DFT results

Crystal  Space group  Theory  Remark  Magnetic moment [μB/formula unit]
B3NO6  C2  r²SCAN  -  0.00
K2ThC6Sb2  P-3m1  r²SCAN  -  0.00
intermetallic TiNiIr  P6₃/mmc  r²SCAN  -  0.00
intermetallic Y₃ScFe₈  R3m  r²SCAN  -  14.62
MnAu  Pm-3m  LDA+SOC  -  0.00
moncheite (PtTe₂)  -  r2SCAN+D4  -  0.00
copper mercury aluminum sulfide (CuHg₂AlS₄)  I-42m  r²SCAN  -  0.00
spherocobaltite (CCoO₃)  -  HSE06  in its own antiferromagnetic order  0.00
intermetallic MnFeCo₂₀Pt₂  Amm2  BEEF-vdW  another spin order may be lower  37.80
nickel scandium oxide (NiSc₂O₅)  C2/m  r2SCAN+U  -  0.00
strontium titanium ruthenium oxide (Sr₂TiRuO₆)  P4/mmm  revTPSS  doubtful; other calculations of this phase find no net moment  0.72
AsCs₂F₆InMn₂  C222₁  r2SCANh  -  0.00
H₄INO₃  R3m  r2SCAN+D4  -  0.00
intermetallic YTi₂Ga₄  I4/mmm  PBE  -  0.00
magnesium manganese mercury telluride (Mg₂MnHgTe₄)  P3m1  PBEsol  not the ground state  5.00
molybdenum chromium boride (Mo₂Cr₂₁B₆)  Fm-3m  PBE  another spin order may be lower  1.33
Hg₂PbS₂Se  C2  HSE06+D3  -  0.00
barium manganese cadmium oxide (Ba₂MnCdO₄)  P4/mmm  PBE  -  0.00
potassium copper rhodium chloride (K₂CuRhCl₆)  Fm-3m  r2SCAN+rVV10  -  0.00
intermetallic Co₃PdNi₃  R3  AM05  another spin order may be lower  7.50
intermetallic VCoNi₅  Cm  r²SCAN  the magnetic order is undecided  3.38
B₅Hf₂MgNaTb  P-3m1  r2SCAN+rVV10  4f moments left out  0.00
potassium vanadium oxide (KV₂O₄)  C2/m  PBE  -  3.00
calcium lanthanum chromium oxide (CaLa₂CrO₆)  R-3  PBEsol+SOC  another spin order may be lower  2.00
AsF₆NiRb  P3  r²SCAN  -  2.00
BaWS4  I41/acd  r2SCAN+rVV10  -  0.00
AgO₄S  Ibam  r²SCAN  -  0.00
cesium europium aluminum telluride (Cs₃EuAlTe₄)  C2  PBE  -  7.00
TlLuTe2  R-3m  PBE  -  0.00
CoZnIrO4  P4122  PBE+U  another spin order may be lower  2.00
CaCrSb  Pnma  r2SCAN+rVV10  -  0.00
U2BC  Cmcm  PBE  -  0.00